Computed values

Formula  Space group  Case  Method  Remark  Result
orthorhombic TmCoSn  Pnma  -  r2SCAN  -  electrons per atom (filled shells, Sn 5p) 3.2; band centre from the Fermi level (filled shells, Sn 5p) -2.84 eV
tetragonal SrPt$_{2}$Sb$_{2}$  P4/nmm  -  r2SCAN  -  permittivity at 633 nm (ε1) -3.1; permittivity at 633 nm (ε2) 12
trigonal Nb$_{3}$VC$_{2}$P$_{2}$  P3m1  -  r2SCAN  -  volume 13 Å³/atom
monoclinic FeTaSe$_{4}$  P2/m  -  r2SCAN+rVV10  -  sizes of spin moments (with spin-orbit coupling, Fe) 3.56 μB; net spin moment (with spin-orbit coupling) 0.11 μB per formula unit
garnet-type Ca$_{3}$In$_{2}$Si$_{3}$O$_{12}$  -  O vacancy  r2SCAN with HSE06 band edges  further charges may be stable  transition level above valence band (+2/0) 3.26 eV; transition level below conduction band (+2/0) 2.40 eV
tetragonal Ga$_{2}$SbP  P$\bar{4}$m2  p-type carriers  r2SCAN + SOC  The undoped crystal's own electrons and holes change the coefficient by 10 μV/K or more up to 10¹⁸ per cm³ at 600 K and up to 10¹⁹ at 900 K, and the second set's often at heavier doping and lower temperature too. Those values, of which some even have their sign reversed, hang on the gap, and on giving electrons and holes the same relaxation time. r2SCAN usually makes a gap too narrow. HSE06 gives these bands a gap of 0.68 eV  Seebeck coefficient at 900 K (doping 1e+18 per cm³) -18 μV/K; Seebeck coefficient at 900 K (doping 1e+19 per cm³) 304 μV/K; Seebeck coefficient at 900 K (doping 1e+20 per cm³) 205 μV/K; Seebeck coefficient at 900 K (doping 1e+21 per cm³) 95 μV/K
monoclinic CaMn$_{2}$PuO$_{6}$  Cm  -  r2SCAN+U  -  states at the Fermi level 0.42 per eV per atom
hexagonal LaRh$_{3}$B$_{2}$  P6/mmm  -  r2SCAN  -  bulk modulus 210 GPa
monoclinic Ca$_{2}$AlSbO$_{6}$  P2$_{1}$/c  -  r2SCAN  -  electrons per atom (filled shells, O 2p) 5.2; band centre from the valence band top (filled shells, O 2p) -1.98 eV
tetragonal VInSn$_{4}$  P4/mcc  -  r2SCAN  The state that began with all its spins parallel has lost its moments, and lies 100 meV per spin above this order in r2SCAN, which is far less than parallel spins do in the model. So its spins don't follow the model, and none of these values can be relied on  mean field temperature 1170 K; Curie Weiss temperature -1250 K; magnon bandwidth 374 meV; fastest magnon speed 180 km/s
orthorhombic InNb$_{2}$S$_{4}$  Imm2  -  r2SCAN  -  reflectance (450 nm) 42 %; reflectance (550 nm) 36 %; reflectance (633 nm) 33 %; reflectance (650 nm) 32 %
orthorhombic Ti$_{3}$Nb$_{2}$Al$_{3}$  Immm  -  r2SCAN  -  states at the Fermi level per eV per atom of its element (Ti 3d) 0.92; states at the Fermi level per eV per atom of its element (Nb 4d) 0.74; states at the Fermi level per eV per atom of its element (Al 3p) 0.18
cubic Sc$_{2}$RuAu  Fm$\bar{3}$m  -  r2SCAN  -  absorption of a small sphere in water (400 to 700 nm) 20 μm²/μm³; absorption of a small sphere in water (700 to 1350 nm) 6.8 μm²/μm³
monoclinic TeSe$_{2}$  C2/m  +1% strain applied along the [001] axis  optB88-vdW  -  lowest optical phonon at the zone centre (negative if imaginary) -69.39 cm⁻¹
VNICl3  P-1  sheet, 2 layers  HSE06+D3  -  theoretical smallest direct gap 2.475 eV
orthorhombic YAlTe$_{3}$  Ama2  -  HSE06  -  electronic permittivity 6.39; refractive index 2.53; birefringence 0.367; reflectance below the gap 0.188; electronic polarisability 27.7 Å³ per formula unit
cubic Ni$_{8}$IrS$_{8}$  Fm$\bar{3}$m  -  r2SCAN + SOC  -  spin magnetisation 0.17 T
hexagonal Y$_{3}$RuGa$_{3}$Sn$_{2}$  P$\bar{6}$2m  -  r2SCAN  -  bulk modulus 78 GPa
triclinic NiC$_{8}$H$_{12}$S$_{4}$  P$\bar{1}$  -  HSE06  -  theoretical band gap 0.6 eV
tetragonal Sc$_{5}$P$_{4}$S  I4/m  -  r2SCAN  -  mean Bader charge (Sc) 1.71 e; mean Bader charge (P) -1.77 e; mean Bader charge (S) -1.46 e
tetragonal Sr$_{2}$HfO$_{4}$  P4$_{2}$/ncm  Sc incorporated on the Hf sublattice  r2SCAN, against HSE06's band edges  -  defect's acceptor level, above the valence-band top 1.15 eV; defect's deepest level, from the nearer band edge 1.15 eV
orthorhombic Li$_{2}$Ni(PO$_{4}$)F  Pnma  -  r2SCAN+U  -  electron mass (along b) 6.6 m_e
P4/mbm YB4(100) on I-42d AgInS2(101)  -  -  r2SCAN+rVV10  this method failed a lab check: work of separation  work of separation 1.98 J/m²
wurtzite-derived Mg$_{2}$PN$_{3}$  -  Nd incorporated on the Mg sublattice  r2SCAN with HSE06 band edges  -  zero phonon line (hole capture at charge 0) 4.03 eV; relaxation energy (hole capture at charge 0) 0.84 eV; mean phonon energy (hole capture at charge 0) 78 meV; lower bound on the Huang Rhys factor (hole capture at charge 0) 10.9; classical barrier to nonradiative capture (hole capture at charge 0) 3.03 eV; emission peak if radiative (hole capture at charge 0) 3.19 eV
monoclinic Sr$_{2}$PdZrO$_{6}$  P2$_{1}$/c  p-type carriers  HSE06 + SOC  -  Seebeck coefficient at 300 K (doping 1e+18 per cm³) 745 μV/K; Seebeck coefficient at 300 K (doping 1e+19 per cm³) 547 μV/K; Seebeck coefficient at 300 K (doping 1e+20 per cm³) 352 μV/K; Seebeck coefficient at 300 K (doping 1e+21 per cm³) 178 μV/K
monoclinic LiCr$_{5}$Se$_{8}$  Cm  -  r2SCAN shifted to the HSE06 gap  -  refractive index at 589 nm (at 19° from c) 3.11; refractive index at 589 nm (along b) 3.42; refractive index at 589 nm (at 35° from a) 3.58
trigonal Hf$_{2}$SeS$_{3}$  P$\bar{3}$m1  -  HSE06 + SOC  -  undoped Seebeck coefficient (a, 900 K) -153 μV/K; undoped Seebeck coefficient (c, 900 K) 718 μV/K
trigonal Cd$_{2}$SnS$_{2}$Te  P3m1  -  PBEsol  -  elastic constant C33 90.87 GPa; elastic constant C44 27.90 GPa; Poisson's ratio (Hill average) 0.333; longitudinal speed of sound in a polycrystal 3.911 km/s; transverse speed of sound in a polycrystal 1.956 km/s; elastic Debye temperature 228.9 K
K2NpPuBr8  P-1  -  r2SCAN+U  -  nearest neighbours (Pu–Br) 2.82 Å; nearest neighbours (Np–Br) 2.85 Å; nearest neighbours (K–Br) 3.20 Å
orthorhombic Mg$_{6}$NiFeO$_{8}$  Pmmm  -  r2SCAN+U  -  volume 9 Å³/atom
Cd6S3Se2Te  P31m  -  PET-OMat-S (machine-learned potential)  -  lowest optical phonon at the zone centre (negative if imaginary) 36.73 cm⁻¹; mean lattice thermal conductivity at 300 K 4.870 W/(m K); lattice thermal conductivity across the c axis at 300 K 4.771 W/(m K); lattice thermal conductivity along the c axis at 300 K 5.066 W/(m K); mean lattice thermal conductivity at 300 K with a single isotope of each element 4.951 W/(m K)
tetragonal YAs$_{2}$O$_{4}$Cl  P42$_{1}$2  -  HSE06  -  theoretical least direct gap 4.35 eV; theoretical band gap with spin-orbit coupling 4.29 eV